Computed values

When Ag3SbSn (P21/m) is calculated with r2SCAN, the reflectance (λ = 450 nm) is 66 %, the reflectance (λ = 550 nm) is 72 %, the reflectance (λ = 633 nm) is 73 % and the reflectance (λ = 650 nm) is 74 %.
When Ag6LaZn6 (Immm) is calculated with r2SCAN, the reflectance (λ = 450 nm) is 64 %, the reflectance (λ = 550 nm) is 71 %, the reflectance (λ = 633 nm) is 73 % and the reflectance (λ = 650 nm) is 74 %.
We ran r2SCAN on Mg2Ag5Al (Pbam) and found that its reflectance (λ = 450 nm) is 70 %, its reflectance (λ = 550 nm) is 72 %, its reflectance (λ = 633 nm) is 71 % and its reflectance (λ = 650 nm) is 71 %.
We ran r2SCAN on GaGeRh2Y (I4mm) and found that its reflectance (λ = 450 nm) is 44 %, its reflectance (λ = 550 nm) is 51 %, its reflectance (λ = 633 nm) is 58 % and its reflectance (λ = 650 nm) is 57 %.